We ran r²SCAN+rVV10 on amorphous Se-Si (15 at.% Si, balance Se) (remark: a learned potential made the glass; this method failed its lab check; its conductivities tend to be low) and found that its κ_AF(100 K) is 0.113 W/m·K, its κ_AF(150 K) is 0.119 W/m·K, its κ_AF(200 K) is 0.122 W/m·K, its κ_AF(250 K) is 0.124 W/m·K, its κ_AF(400 K) is 0.126 W/m·K and its κ_AF(500 K) is 0.127 W/m·K.
We ran r²SCAN+rVV10 on amorphous zinc hafnium oxide (Zn0.75Hf0.25O1.25) (remark: a learned potential made the glass; this method failed its lab check; its conductivities tend to be low) and found that its κ_AF(100 K) is 0.439 W/m·K, its κ_AF(150 K) is 0.574 W/m·K, its κ_AF(200 K) is 0.669 W/m·K, its κ_AF(250 K) is 0.735 W/m·K, its κ_AF(400 K) is 0.836 W/m·K and its κ_AF(500 K) is 0.866 W/m·K.
When amorphous Si39.2B2.5O10.5N47.8 is calculated with r²SCAN+rVV10 (remark: a learned potential made the glass; this method failed its lab check; its conductivities tend to be low), the κ_AF(600 K) is 1.74 W/m·K.
When amorphous Si25.6Zr7.4Mg5.8O39.8N21.4 is calculated with r²SCAN+rVV10 (remark: a learned potential made the glass; this method failed its lab check; its conductivities tend to be low), the κ_AF(600 K) is 1.18 W/m·K.
We ran r²SCAN+rVV10 on amorphous silicon strontium aluminum oxide (Si0.52Sr0.35Al0.13O1.585) (remark: a learned potential made the glass; this method failed its lab check; its conductivities tend to be low) and found that its κ_AF(600 K) is 0.744 W/m·K.
We ran r²SCAN+rVV10 on amorphous hafnium yttrium oxide (Hf0.73Y0.27O1.865) (remark: a learned potential made the glass; this method failed its lab check; its conductivities tend to be low) and found that its κ_AF(600 K) is 0.976 W/m·K.
We ran r²SCAN+rVV10 on amorphous Te-Ge-Se (30 at.% Ge and 27 at.% Se, balance Te) (remark: a learned potential made the glass; this method failed its lab check; its conductivities tend to be low) and found that its κ_AF(100 K) is 0.122 W/m·K, its κ_AF(150 K) is 0.127 W/m·K, its κ_AF(200 K) is 0.129 W/m·K, its κ_AF(250 K) is 0.130 W/m·K, its κ_AF(400 K) is 0.131 W/m·K and its κ_AF(500 K) is 0.131 W/m·K.
When amorphous ITZO (Zn:Sn:In = 38:37:25) is calculated with r²SCAN+rVV10 (remark: a learned potential made the glass; this method failed its lab check; its conductivities tend to be low), the κ_AF(600 K) is 0.894 W/m·K.